{"formula": "Ru2Ni3", "sg": "C2/m", "xc": "PBEsol+DMFT", "electronic specific-heat coefficient γ [mJ/(mol K²)]": 28.405}
{"formula": "NS3Y4", "sg": "Cmmm, No. 65", "xc": "DFT (r2SCAN)", "formation energy relative to the convex hull [meV atom⁻¹]": 39, "E_coh per atom [eV atom⁻¹]": 5.92, "DOS(EF) [per eV per atom]": 0.33, "unrenormalised electronic heat capacity coefficient [mJ/(mol K²)]": 6.32, "density [g/cm³]": 4.94}
{"formula": "MnFe2Co3", "sg": "P2/m", "xc": "PBEsol+DMFT", "electronic specific-heat coefficient γ [mJ/(mol K²)]": 49.392}
{"formula": "Ca16Mg3Sn13", "sg": "Amm2, No. 38", "xc": "DFT (r2SCAN)", "formation energy relative to the convex hull [meV atom⁻¹]": 19, "E_coh per atom [eV atom⁻¹]": 3.23, "DOS(EF) [per eV per atom]": 0.33, "unrenormalised electronic heat capacity coefficient [mJ/(mol K²)]": 24.6, "density [g/cm³]": 4.10, "energy of formation including the spin-orbit interaction [eV atom⁻¹]": -0.710}